Computed values

crystal, symmetry, theory, "intrinsic coherence length ξ0 (r²SCAN, SOC-corrected where applicable) [nm]", r2SCAN λ⟨ω²⟩ with spin-orbit correction where applied [meV²], ω_log [meV]
ScWC2, R-3m, "Eliashberg theory (on r²SCAN's linear response, with PBEsol's spin-orbit correction)", 13, 1704, 12.9